silver copper selenide AgCu2Se2 (C2/c) | r²SCAN | nearest neighbours (Cu–Se): 2.40 Å | nearest neighbours (Ag–Se): 2.59 Å
NaInNpS4 (Imma) | r2SCAN+rVV10 | magnetic moment: 0.00 μB per atom